DFT results

Calculations on rhombohedral InGaP2 in R-3m, rhombohedral with PET-OMat-S (machine-learned potential) yield a unit cell volume (hexagonal axes) of 229.7 Å³ and a number of formula units Z of 3.
With r²SCAN, we obtain for orthorhombic Sb2O3 in Ama2, orthorhombic a unit cell volume of 394.0 Å³ and a number of atoms in the cell of 20.
Calculations on orthorhombic Nb4VMo3 in Pmmm, orthorhombic with r²SCAN yield a unit cell volume of 132.4 Å³ and a number of atoms in the cell of 8.
Calculations on tetragonal KNaMo2O6 in P4/mmm, tetragonal with r2SCANh yield a unit cell volume of 116.5 Å³, a number of formula units Z of 1 and a volume per atom of 11.65 Å³.
Calculations on monoclinic Ag2SnSbSe4 in P2/m, monoclinic with r²SCAN yield a unit cell volume of 187.3 Å³, a number of atoms in the cell of 8 and a volume per atom of 23.41 Å³.
Calculations on cubic NaAu3HfTe4 in P-43m, cubic with MS2 yield a unit cell volume (Z = 1) of 270.8 Å³.
With r²SCAN, we obtain for orthorhombic Cd2SnMgO4 in Imm2, orthorhombic a unit cell volume of 272.3 Å³, a number of formula units Z of 2 and a volume per atom of 17.02 Å³.
With r²SCAN, we obtain for tetragonal TiAu3 in P4/mmm, tetragonal a unit cell volume of 68.81 Å³, a number of formula units Z of 1 and a volume per atom of 17.20 Å³.
Calculations on Sc4Zn3CdSn4 in Imm2 with r²SCAN yield a unit cell volume of 491.6 Å³, a number of atoms in the cell of 24 and a volume per atom of 20.48 Å³.
Calculations on marcasite-type OsP2 in Pnnm with HSEsol yield a unit cell volume (Z = 2) of 85.86 Å³.
With SCAN+rVV10, we obtain for LiAg3Lu4Te8 in P-3m1 a unit cell volume (16 atoms) of 433.9 Å³ and a volume per atom of 27.12 Å³.
Calculations on trigonal BaNbAsO6 in P312, trigonal with GGA-PBE yield a unit cell volume (9 atoms) of 135.9 Å³.
Calculations on LN-type ZnSnO3 with r2SCAN+rVV10 yield a unit cell volume (hexagonal axes) of 334.5 Å³ and a number of formula units Z of 6.
Calculations on rhombohedral VMnO3 in R32, rhombohedral with GGA-PBEsol yield a unit cell volume (hexagonal axes) of 303.5 Å³ and a number of formula units Z of 6.
Calculations on Cr2GaC MAX phase with GGA-PBEsol yield a unit cell volume of 86.08 Å³ and a number of formula units Z of 2.
Calculations on C11H20N2Te3 in P1 with rVV10 yield a unit cell volume of 420.8 Å³, a number of formula units Z of 1 and a volume per atom of 11.69 Å³.
With PET-MAD-S 1.6 (machine-learned potential), we obtain for zircon-type ScVO4 in I41/amd, tetragonal a unit cell volume (Z = 4) of 282.2 Å³.
Calculations on Mn3Se2S in Cmc21 with r2SCAN+rVV10 yield a unit cell volume (24 atoms) of 561.1 Å³.
Calculations on hexagonal CsClF2 in P63/mmc, hexagonal with HSE yield a unit cell volume (8 atoms) of 246.6 Å³.
With r²SCAN, we obtain for tetragonal WSi3 in P42/mnm, tetragonal a unit cell volume (Z = 4) of 278.4 Å³.
With optB86b-vdW, we obtain for cubic Fe2Co in Fd-3m, cubic a unit cell volume (24 atoms) of 269.6 Å³ and a volume per atom of 11.23 Å³.
Calculations on orthorhombic Ti2Cu2Zn in Cmmm, orthorhombic with r²SCAN yield a unit cell volume (10 atoms) of 138.3 Å³.
Calculations on IrCo2 in P-3m1 with GGA-PBEsol yield a unit cell volume (Z = 1) of 35.82 Å³.
Calculations on rhombohedral KCu4AsSe in R3m, rhombohedral with LDA yield a unit cell volume (hexagonal axes) of 352.4 Å³, a number of formula units Z of 3 and a volume per atom of 16.78 Å³.